PET-OMat-S (machine-learned potential) run on cubic palladium disulfide finished: volume of the unit cell (Z = 4) = 210.7 Å³, volume per atom = 17.56 Å³
DFT-PBE run on Hg2SSe (P3m1) finished: unit cell volume = 115.6 Å³, number of formula units Z = 1
MACE-MPA-0 (machine-learned potential) run on Np₂Pt₂In intermetallic (No. 127) (remark: not the ground state) finished: conventional cell volume (Z = 2) = 225.4 Å³, volume per atom = 22.54 Å³
DFT-r2SCAN run on La₂SmO₄I (No. 123) finished: conventional cell volume (Z = 1) = 162.7 Å³
PET-OMAD-S (machine-learned potential) run on Na4KH5 (R-3m) finished: unit cell volume (hexagonal axes) = 456.4 Å³, number of formula units Z = 3, volume per atom = 15.21 Å³
rigid-ion Morse (force field) run on dicopper oxide (Cu₂O) (No. 225) finished: volume of the conventional unit cell (Z = 4) = 88.13 Å³
revPBE+D3(BJ) run on rocksalt rubidium chloride (No. 225) finished: volume of the unit cell = 299.4 Å³, number of formula units Z = 4
r²SCAN+rVV10 run on AgNb2F12 (P-1) finished: cell volume = 209.1 Å³, number of atoms in the cell = 15, volume per atom = 13.94 Å³
MACE-MPA-0 (machine-learned potential) run on ordered CdSn₂Se₂.₅Te₀.₅ (No. 156) finished: unit cell volume (12 atoms) = 326.5 Å³
DFT-r2SCAN run on KAu₃GeS₄ (No. 19) finished: unit cell volume (36 atoms) = 933.5 Å³
DFT-PBEsol run on CaLaZn intermetallic (No. 8) (remark: doubtful: it relaxed to a cell whose proportions differ from the given one's by over 8%) finished: unit cell volume = 173.7 Å³, number of formula units Z = 2
r²SCAN+rVV10 run on KBaRuO₄ (potassium barium ruthenium oxide) (No. 129) finished: cell volume V (Z = 2) = 205.5 Å³
DFT-r2SCAN run on MnFe₆Si (manganese iron silicide) (No. 65) finished: volume of the unit cell (Z = 8) = 743.7 Å³
DFT-PBEsol run on nickel sulphide (NiS) (No. 225) finished: conventional cell volume (Z = 4) = 100.8 Å³, volume per atom = 12.61 Å³
r²SCAN+U+rVV10 run on vanadium(II) iodide (VI₂) (No. 227) finished: unit cell volume (Z = 16) = 1560 Å³
DFT-PBEsol run on ordered Cd₀.₂Zn₀.₈Se₀.₈Te₀.₂ (No. 160) finished: cell volume V (hexagonal axes) = 734.1 Å³, number of atoms in the cell = 30
DFT (LDA) run on cubic perovskite caesium tin bromide finished: conventional cell volume (Z = 1) = 182.5 Å³, volume per atom = 36.50 Å³
DFT-r2SCAN run on CuAuSn intermetallic (No. 139) finished: cell volume = 217.4 Å³, number of atoms in the cell = 12
DFT-r2SCAN run on Mn5PtCo6 (Cmmm) finished: unit cell volume = 293.2 Å³, number of formula units Z = 2
DFT-PBEsol run on MgNiF4 (Cmmm) finished: unit cell volume (12 atoms) = 131.2 Å³
PBE+D3(BJ) run on TaSTe (No. 187) finished: volume of the conventional unit cell = 129.0 Å³, number of atoms in the cell = 6, volume per atom = 21.49 Å³
SCAN+rVV10 run on MgTl₂SiSe₄ (No. 121) finished: cell volume V = 420.6 Å³, number of atoms in the cell = 16, volume per atom = 26.29 Å³
MACE-MPA-0 (machine-learned potential) run on Ca₃MgSi₆ (calcium magnesium silicide) (No. 6) (remark: doubtful: it relaxed to a cell whose proportions differ from the given one's by over 8%) finished: unit-cell volume (10 atoms) = 241.0 Å³
rev-vdW-DF2 run on In2VPO8 (Amm2) finished: cell volume = 314.8 Å³, number of formula units Z = 2